Computed values

Task: estimate the LDA result for YTa3Al8 (R3m).
Answer: unit cell volume (hexagonal axes) 581.0 Å³ and number of formula units Z 3

Q: What does r2SCAN give for ZnGePAs (#8)?
A: The conventional cell volume (8 atoms) is 171.1 Å³.

Q: What does r2SCAN+rVV10 give for DyPt2Ge2 (I4/mmm)?
A: The cell volume is 181.7 Å³ and the number of formula units Z is 2.

Q: What does PBEsol give for Ag₂ZnSnSTe₃ (#8)?
A: The cell volume V (16 atoms) is 458.9 Å³.

Q: What does PET-OMat-S (machine-learned potential) give for gallium(III) antimonide (GaSb)?
A: The volume of the conventional unit cell (8 atoms) is 240.2 Å³ and the volume per atom is 30.02 Å³.

Q: What does HSE06 give for KNaCu2Te2 (P-3m1)?
A: The cell volume is 160.0 Å³ and the number of formula units Z is 1.

Task: estimate the PET-OMat-S (machine-learned potential) result for Tl₂MnCoBr₆ (#164).
Answer: unit cell volume 307.1 Å³, number of formula units Z 1 and volume per atom 30.71 Å³

Q: What does EAM (force field) give for Ni₁₂AlAgCu₂ (#2)?
A: The volume of the conventional unit cell (Z = 1) is 187.9 Å³.